Computed values

Within BSE on r2SCAN, Ga3SiCN3 (P3m1) is found to have a linear dichroism in C K-edge XAS of 1.50 Mb and a BSE core-exciton binding energy of the first C K-edge peak of -2.3 eV.